Simulation summary

Compound, Symmetry, Method, L*, CIE a*, CIE b*, CIELAB chroma C*
Ce6Mg23As, Fm-3m, DFT-r2SCAN, 81, 2, -1, 2
Ba2PtGe, Amm2, DFT-r2SCAN, 69, -6, 0.00, 6